Simulation summary

According to r²SCAN, CdAl2GeO6 (C2/c) has a cell volume per atom of 12.0 A^3/atom.